Calculations on the (0001) NiAs-type chromium antimonide surface (outermost layer a half-occupied layer of Cr, subsurface Sb) with r2SCAN yield a tensile surface stress averaged over directions of 0.8 N/m.
With r2SCAN, we obtain for the (110) surface of Li2AuGe (F-43m) (ending in Li2AuGe over Li2AuGe) a tensile surface stress averaged over directions of -0.1 N/m.
With r2SCAN, we obtain for the (110) AgSnO₅P surface (C2/c) (outermost layer Ag, subsurface O and OP) a tensile surface stress averaged over directions of 2.1 N/m.
With r2SCAN, we obtain for the (011) LiB₁₃C₂ surface (Imma) (outermost layer Li, subsurface 2 B) a tensile surface stress averaged over directions of -1.5 N/m.
Calculations on the (100) Al₉Ir₃Ca₂ surface (Cmcm) (outermost layer CaIrAl₂, subsurface Al) with r2SCAN yield a tensile surface stress averaged over directions of 1.7 N/m.
With r2SCAN, we obtain for the (001) CuSmS₂ surface (P2₁/c) (outermost layer a half-occupied layer of S, subsurface Cu) (remark: 4f levels left out) a tensile surface stress averaged over directions of -0.5 N/m.
With r2SCAN+rVV10, we obtain for the (1110) Mg₅TeSe₄ surface (I4̄m2) (outermost layer Mg₅TeSe₄, subsurface Mg₅TeSe₄) a tensile surface stress averaged over directions of 0.1 N/m.
Calculations on the (001) TiNiSi-type SnPtLa surface (outermost layer PtSn, subsurface La) with r2SCAN yield a tensile surface stress averaged over directions of 1.5 N/m.